Calculated properties

| Formula | Space group | Case | Method | Surface ionization potential (IP) [eV] |
|---|---|---|---|---|
| CuGd2RbS4 | #63 | (130) facet, half a layer of Cu termination above Rb, from the bulk band edges | HSE06 | 4.79 |